{"formula": "HfCrN", "sg": "P4/nmm, tetragonal", "case": "Mn-on-Cr substitution, on 1 of 8 sublattice sites", "xc": "DFT-r2SCAN", "remark": "doubtful: the cells may be in different spin or electronic states, so their differences needn't come from the stated change", "substitutional energy [eV]": -1.61}
{"formula": "LiTl2AlF6", "sg": "Fm-3m", "xc": "r²SCAN shifted to the HSE06 gap", "lowest photon energy with direct absorption coefficient α_dir ≥ 10 μm⁻¹ [eV]": 5.61, "direct absorption coefficient at 589 nm [per μm]": 0.00, "theoretical maximum power conversion efficiency of a 0.5 μm thick solar cell from direct absorption [%]": 0.0}
{"formula": "RbMgAsI6", "sg": "P312, trigonal", "xc": "r²SCAN+rVV10", "convex hull distance ΔE_hull [meV atom⁻¹]": 56, "cohesion energy [eV/atom]": 2.44, "crystal density [g/cm3]": 4.14, "formation energy per atom including spin-orbit coupling [eV/atom]": -0.821}
{"formula": "ordered Mg0.5Cd0.5S", "sg": "I-42d, tetragonal", "xc": "HSEsol", "clamped-ion dielectric permittivity ε(∞)": 4.47, "min. optical phonon freq. (Γ point) [cm-1]": 70, "ω_max(Γ) with LO–TO splitting [cm-1]": 399}
{"formula": "Na2AuGaF6", "sg": "C2/m, monoclinic", "case": "-1% (100) biaxial strain", "xc": "DFT-HSE06", "first-shell Na bond distance (max.) [Å]": 2.445, "ε_⊥ (normal to the (100) plane) [%]": 0.504}
{"formula": "NdBi(PO4)2", "sg": "I-4m2", "xc": "DFT-HSE06", "remark": "4f levels left out", "calculated min. direct gap [eV]": 6.17}
{"formula": "MgCd2HgS4", "sg": "I-42m", "xc": "DFT-r2SCAN", "a-axis lattice constant [Å]": 5.826, "cell parameter along the c axis [Å]": 11.69, "crystal density [g/cm3]": 4.837, "mean nearest-neighbour distance [Å]": 2.488, "distance from mercury to the closest atom in its first coordination shell [Å]": 2.573, "first-shell Hg bond distance (max.) [Å]": 2.573}
{"formula": "Pd(SO4)2", "sg": "C2/m, monoclinic", "xc": "r²SCAN+rVV10", "elastic shear modulus [GPa]": 11.9, "Young's modulus [GPa]": 30.4, "Poisson's ratio": 0.27, "crystal density [g/cm3]": 3.54, "bulk modulus under hydrostatic loading [GPa]": 16.4, "elastic anisotropy index Aᵁ": 7.1}
{"formula": "MgO", "case": "La-on-Mg substitution, Δμ at the growth limit of lowest defect ΔH_f", "xc": "r²SCAN with HSE06 band edges", "remark": "further charges may be stable", "ΔE_f(q = +1) with the Fermi energy at the VBM [eV]": -0.82}
{"formula": "film of Ca3SiO(100) on Ge(110)", "xc": "r²SCAN+rVV10 with HSE06 band edges", "valence band lineup (Ca3SiO measured from Ge) [eV]": -0.0324, "conduction band lineup (Ca3SiO measured from Ge) [eV]": -0.150}
{"formula": "IrGa3", "sg": "P4_2/mnm, tetragonal", "case": "(1 1 1) slab, top layer Ga, then half a layer of Ga and 2 Ga, from the bulk band edges", "xc": "DFT-r2SCAN", "VBM depth below vacuum [eV]": 4.48}
{"formula": "Cs4UO2(PO4)2", "sg": "P4_2/nmc, tetragonal", "xc": "DFT-r2SCAN", "average Bader volume per Cs atom [Å^3]": 33.5, "average Bader volume per U atom [Å^3]": 15.3, "average Bader volume per P atom [Å^3]": 2.9, "average Bader volume per O atom [Å^3]": 17.4}